NbMo2Si6 in C222, #21, (001)-plane biaxial strain: -2% by r2SCAN meta-GGA => lowest optical phonon at the zone centre (negative if imaginary) 183.7 cm⁻¹